DFT results

Task: estimate the r2SCAN+U result for barium magnesium chromium fluoride (BaMgCrF7) [#14].
Answer: elastic tensor component C46 -8.7 GPa

Task: estimate the r2SCAN result for Cu2Ga2SeS3 [#5].
Answer: elastic tensor component C46 -1.0 GPa

Task: estimate the r2SCAN result for the V-W-Ir compound VW2Ir3 [#47].
Answer: elastic tensor component C44 201 GPa, elastic tensor component C55 87.5 GPa and elastic tensor component C66 221 GPa

Q: What does r2SCAN give for K2PbCu(NO2)6 [Fmmm]?
A: The elastic tensor component C44 is 6.1 GPa, the elastic tensor component C55 is 4.7 GPa and the elastic tensor component C66 is 9.2 GPa.

Q: What does r2SCAN give for the Fe-Ru-Al compound FeRuAl2 [#10]?
A: The elastic tensor component C46 is -18.4 GPa.

Q: What does r2SCAN give for niobium diantimonide [#12]?
A: The elastic tensor component C44 is 100 GPa, the elastic tensor component C55 is 71.7 GPa, the elastic tensor component C66 is 65.3 GPa, the elastic tensor component C15 is 5.8 GPa, the elastic tensor component C25 is 13.7 GPa and the elastic tensor component C35 is -10.0 GPa.

Task: estimate the r2SCAN result for gallium rhodium fluoride (GaRhF6) [#148].
Answer: elastic tensor component C15 -10.3 GPa

Task: estimate the r2SCAN and HSE06 result for Sr3Gd4O9 [R3].
Answer: elastic tensor component C15 2.3 GPa

Q: What does r2SCAN+U give for CuMn2(PO4)3 [#2]?
A: The elastic tensor component C11 is 209 GPa, the elastic tensor component C12 is 49.2 GPa, the elastic tensor component C13 is 63.9 GPa, the elastic tensor component C22 is 163 GPa, the elastic tensor component C23 is 43.0 GPa and the elastic tensor component C33 is 111 GPa.

Task: estimate the r2SCAN result for β-RuP4 [P-1].
Answer: elastic tensor component C24 2.6 GPa, elastic tensor component C25 5.0 GPa, elastic tensor component C26 -16.9 GPa, elastic tensor component C34 7.3 GPa, elastic tensor component C35 -1.5 GPa and elastic tensor component C36 18.4 GPa

Q: What does r2SCAN give for the Ru-Rh-Ga compound Ru3RhGa4 [#47]?
A: The elastic tensor component C11 is 344 GPa, the elastic tensor component C12 is 164 GPa, the elastic tensor component C13 is 162 GPa, the elastic tensor component C22 is 363 GPa, the elastic tensor component C23 is 143 GPa and the elastic tensor component C33 is 363 GPa.

Q: What does r2SCAN+rVV10 give for β-ReCl4 [P2/c]?
A: The elastic tensor component C44 is 9.5 GPa, the elastic tensor component C55 is 14.8 GPa, the elastic tensor component C66 is 9.8 GPa, the elastic tensor component C15 is -0.8 GPa, the elastic tensor component C25 is -0.1 GPa and the elastic tensor component C35 is -1.6 GPa.

Task: estimate the r2SCAN+rVV10 result for C13H11ClO3 [#4].
Answer: elastic tensor component C11 17.2 GPa, elastic tensor component C12 7.4 GPa, elastic tensor component C13 11.6 GPa, elastic tensor component C22 18.1 GPa, elastic tensor component C23 10.7 GPa and elastic tensor component C33 18.0 GPa

Task: estimate the r2SCAN result for La2Ir3CuSi4 [P-4m2].
Answer: elastic tensor component C11 222 GPa, elastic tensor component C12 116 GPa, elastic tensor component C13 127 GPa, elastic tensor component C33 232 GPa, elastic tensor component C44 74.3 GPa and elastic tensor component C66 16.7 GPa

Task: estimate the r2SCAN result for Al2(Se2O5)(SeO3)2 [#7].
Answer: elastic tensor component C44 56.2 GPa, elastic tensor component C55 41.6 GPa, elastic tensor component C66 33.5 GPa, elastic tensor component C15 1.2 GPa, elastic tensor component C25 2.8 GPa and elastic tensor component C35 -14.5 GPa

Q: What does r2SCAN+rVV10 give for C4H12O3P2 [C2/c]?
A: The elastic tensor component C44 is 8.5 GPa, the elastic tensor component C55 is 10.3 GPa, the elastic tensor component C66 is 6.5 GPa, the elastic tensor component C15 is 0.1 GPa, the elastic tensor component C25 is -2.6 GPa and the elastic tensor component C35 is -5.4 GPa.